Computed values

compound  space group  theory  result
monoclinic Ag<sub>3</sub>F<sub>8</sub>  P2<sub>1</sub>/c, no. 14  r2SCAN  largest local spin moment inside an integration sphere 0.54 μB; relative energy of the lowest-lying non-altermagnetic spin structure (lowest altermagnet taken as zero) -1.2 meV per magnetic atom
orthorhombic BaGd<sub>2</sub>S<sub>4</sub>  Pnma, no. 62  r2SCAN+rVV10  largest local spin moment inside an integration sphere 6.96 μB; relative energy of the lowest-lying non-altermagnetic spin structure (lowest altermagnet taken as zero) -0.9 meV per magnetic atom
CsSnMoF6  Imma  r2SCAN+U  largest local spin moment inside an integration sphere 1.72 μB; relative energy of the lowest-lying non-altermagnetic spin structure (lowest altermagnet taken as zero) -0.4 meV per magnetic atom
Sr3Ag2Fe2O5Se2  I4/mmm  r2SCAN  largest local spin moment inside an integration sphere 3.59 μB
SrCmAtO6  P-31c  r2SCAN  largest local spin moment inside an integration sphere 6.31 μB
cubic FePtAl<sub>2</sub>  Fm-3m, no. 225  r2SCAN  largest local spin moment inside an integration sphere 1.76 μB
trigonal PbPaUS<sub>6</sub>  P-31c, no. 163  r2SCAN+rVV10  largest local spin moment inside an integration sphere 1.18 μB
Rb3Sc2NpTe6  C2/m  r2SCAN+rVV10  largest local spin moment inside an integration sphere 3.83 μB
monoclinic V<sub>3</sub>MnGa  C2/m, no. 12  r2SCAN  largest local spin moment inside an integration sphere 2.73 μB
Ni2IrPd  P4/mmm  r2SCAN  largest local spin moment inside an integration sphere 0.79 μB
Bi2CmO4Cl  P4/mmm  r2SCAN  largest local spin moment inside an integration sphere 6.49 μB
Li3Cr3GeO8  R-3m  r2SCAN+U  largest local spin moment inside an integration sphere 2.44 μB